compound; symmetry; method; result
F1 H2 Na3; P-3m1, trigonal; PBEsol; cell volume (6 atoms) 79.30 Å³
Ge1 K2 Mg1 S4; I-42m, tetragonal; r2SCAN; cell volume (Z = 2) 383.2 Å³
La1 P2 Zr1; R-3m, rhombohedral; SG4; "unit cell volume (hexagonal axes) 257.7 Å³; number of atoms in the cell 12"
Cu1 Mn1 Zr2; Immm, orthorhombic; MACE-MPA-0 (machine-learned potential); "conventional cell volume 545.4 Å³; number of atoms in the cell 32"
WSTe; R3m; PET-MAD-S 1.6+D3(BJ) (machine-learned potential); "cell volume (hexagonal axes) 190.1 Å³; number of formula units Z 3"
Gd3 O6 Sc1; Cmc2_1, orthorhombic; r²SCAN+rVV10; "unit-cell volume 556.8 Å³; number of formula units Z 4; volume per atom 13.92 Å³"
C1 Sn1; R3m, rhombohedral; SG4; "unit cell volume (hexagonal axes) 2752 Å³; number of atoms in the cell 174"
Ni2 Sc2 Ti1; Immm, orthorhombic; r2SCAN; "unit cell volume 167.6 Å³; number of formula units Z 2"
Fe6 Ga1 In3 Mn1 O18 Ti1; Pnn2, orthorhombic; r²SCAN+U; unit cell volume (60 atoms) 679.2 Å³
Hg1 Se2 Te1 Zn2; Imm2, orthorhombic; r2SCAN; "cell volume V 320.3 Å³; number of atoms in the cell 12"
AuCu; Pm-3m; SCAN+rVV10; "cell volume V 28.12 Å³; number of atoms in the cell 2; volume per atom 14.06 Å³"
Bi1 Pb1; Fm-3m, cubic; PBE; "volume of the conventional unit cell 279.1 Å³; number of atoms in the cell 8"
Ge1 In2 Na2 S6; Cc, monoclinic; r²SCAN+rVV10; unit cell volume (Z = 4) 1099 Å³
Ge1 Si2 Sn3; Cm, monoclinic; MACE-MPA-0 (machine-learned potential); volume of the conventional unit cell (Z = 2) 332.0 Å³
CuHg2GaS4; I-42m; r2SCAN; unit-cell volume (Z = 2) 353.7 Å³
Cd1 Te2 Zn1; R3m, rhombohedral; MS1; "unit cell volume (hexagonal axes) 380.9 Å³; number of atoms in the cell 12"
Mg1 Y2; P4/mmm, tetragonal; HSE06; "conventional cell volume (6 atoms) 179.8 Å³; volume per atom 29.96 Å³"
RuGe; F-43m; r2SCAN; unit cell volume (8 atoms) 160.6 Å³
Cr1 La1 Sn4; Pmma, orthorhombic; PBE; "volume of the conventional unit cell 304.8 Å³; number of formula units Z 2"
CuAl2-type Fe2B; -; MS2; "unit cell volume 107.5 Å³; number of atoms in the cell 12"
Au2 Cl5 I1 Rb2; P1, triclinic; PET-OMat-S+D3(BJ) (machine-learned potential); volume of the conventional unit cell (10 atoms) 310.8 Å³
Al1 Ga1 Ir2; Fm-3m, cubic; r2SCAN; "unit cell volume 217.9 Å³; number of formula units Z 4; volume per atom 13.62 Å³"
Cu1 Rh1 Zr1; P4/nmm, tetragonal; r2SCAN; "cell volume (Z = 2) 96.54 Å³; volume per atom 16.09 Å³"
Cd4 Mg1 Te8 Zn3; I-4m2, tetragonal; PET-OMAD-S+D3(BJ) (machine-learned potential); cell volume V (32 atoms) 975.7 Å³